Simulation summary

IrSi<sub>2</sub> (Fm-3m)
functional: r2SCAN
elongation of the Wulff shape: 1
flatness of the Wulff polyhedron: 1
proportion of the equilibrium particle surface occupied by the dominant facet type: 98 %
average surface energy of the equilibrium crystal shape: 1.13 J m-2
5 nm particle formation energy: -0.382 eV atom⁻¹
sphericity of the equilibrium crystal shape: 0.85

FeMn<sub>3</sub> (Pmmm)
functional: r2SCAN
elongation of the Wulff shape: 1.03
flatness of the Wulff polyhedron: 1.03
proportion of the equilibrium particle surface occupied by the dominant facet type: 26 %
average surface energy of the equilibrium crystal shape: 1.887 J m-2
5 nm particle formation energy: 0.236 eV atom⁻¹
sphericity of the equilibrium crystal shape: 0.95